Ce2Np3P6Pa (C2/m, #12) / r2SCAN / enthalpy of formation -1.61 eV per atom